DFT results

A two-dimensional crystal of cadmium bromide (CdBr2) (180°-twisted bilayer, Br-on-Cd stacking) was studied in LDA, where its adhesion energy between the two layers equals 0.120 J m⁻².